Calculated properties

With r²SCAN, we obtain for B3Ir2 (#12) a first-neighbor distance r(B–B) of 1.82 Å and a d_NN(Ir–B) of 2.13 Å.
With r²SCAN, we obtain for Sc3SeTe2 (#12) an elastic modulus c44 of 53.8 GPa, an elastic modulus c55 of 53.0 GPa, an elastic modulus c66 of 36.7 GPa, an elastic modulus c15 of -20.0 GPa, an elastic modulus c25 of 19.8 GPa and an elastic modulus c35 of 0.3 GPa.
With PBEsol+D3, we obtain for AuCs2NaO (#123) a wavenumber of the lowest-lying optical phonon at the Brillouin zone centre (negative if imaginary) of 25.02 cm⁻¹.
Calculations on Cu4NiPd3 (#71) with r²SCAN yield a formation energy of -0.01 eV per atom.
With r²SCAN + SOC, we obtain for Br5CsTl4 (#71) a magnitude of the valence-band spin splitting of 0.00 meV, a linear spin-splitting coefficient for holes of 0.00 eV Å, a spin-orbit-induced spin splitting in the conduction band of 0.00 meV and a conduction band spin splitting parameter α_c of 0.00 eV Å.
Calculations on AgAuSn8 (#21) (biaxially strained by -1% in the (100) plane) with PET-OMat-S (machine-learned potential) yield a wavenumber of the lowest-lying optical phonon at the Brillouin zone centre (negative if imaginary) of 17.13 cm⁻¹.
Calculations on F4O2Rb2Re (#36) with r²SCAN yield an average partial charge on rubidium by Bader partitioning of 0.92 e, an average partial charge on rhenium by Bader partitioning of 2.94 e, an average partial charge on oxygen by Bader partitioning of -0.93 e and an average partial charge on fluorine by Bader partitioning of -0.73 e.
Calculations on BBaS3 (#1) with r²SCAN+rVV10 yield a bulk modulus of 31 GPa.